Simulation summary

Formula & Symmetry & System & Theory & Photon energy ħω_max at the maximum of the defect emission band [eV] & Classical capture barrier [eV] \\
\hline
Li$_5$TaO$_5$ & No. 12 & W substituting for Ta (WTa) & r2SCAN, against HSE06's band edges & 2.69 & 1.71 \\